Q: What does r²SCAN give for Ti8Ga4CN3 in P-3m1?
A: The permittivity at 633 nm (ε1) is 7.0 and the permittivity at 633 nm (ε2) is 22.